DFT results

Compound & Symmetry & Functional & Remark & Result \\
\hline
CuSiO3 & Pmma & PET-OMat-S+D3(BJ) (machine-learned potential) & not the ground state & conventional cell volume (Z = 2) 116.0 Å³ \\
MgCuS2 & C2/m & WC & - & unit-cell volume 136.2 Å³; number of formula units Z 2 \\
ZrTa2SnSe8 & P2/m & rev-vdW-DF2 & - & conventional cell volume (12 atoms) 293.2 Å³; volume per atom 24.43 Å³ \\
IrSb2O5 & Pc & r²SCAN+rVV10 & - & volume of the conventional unit cell (Z = 10) 983.2 Å³ \\
Sc2AlF9 & P-3m1 & r²SCAN+D3(BJ)-ATM & - & unit-cell volume 175.1 Å³; number of atoms in the cell 12 \\
RhCo2Li & C2/m & r²SCAN & - & unit cell volume (96 atoms) 1156 Å³ \\
Be15CdSi16As16P16 & P1 & r²SCANh & - & cell volume V (64 atoms) 1150 Å³ \\
LiScMgPt & F-43m & r²SCAN & - & volume of the conventional unit cell (16 atoms) 273.1 Å³; volume per atom 17.07 Å³ \\
PtSrSeO6 & P312 & r²SCAN+D3(BJ)-ATM & - & unit cell volume (Z = 1) 118.8 Å³; volume per atom 13.20 Å³ \\
CdFe2Si & P4/mmm & r²SCAN-L & doubtful & unit cell volume 52.80 Å³; number of formula units Z 1 \\
SrCaCo4Ga2B2 & C2 & r²SCAN & - & unit cell volume 299.1 Å³; number of formula units Z 2 \\
HfZr4Ag & P4/mmm & GGA-PBEsol & - & conventional cell volume (Z = 1) 126.8 Å³ \\
SnEuN2 & P3m1 & SevenNet-l3i5 (machine-learned potential) & - & volume of the conventional unit cell (4 atoms) 73.71 Å³; volume per atom 18.43 Å³ \\
V5MnNi4 & P4/mmm & MACE-MPA-0 (machine-learned potential) & - & unit cell volume (10 atoms) 121.1 Å³; volume per atom 12.11 Å³ \\
Cd2MgS3 & Cmc2_1 & r²SCAN+rVV10 & - & cell volume (24 atoms) 578.2 Å³; volume per atom 24.09 Å³ \\
Ac3SbSe3 & Pnma & r²SCAN+rVV10 & - & cell volume V 968.5 Å³; number of atoms in the cell 28 \\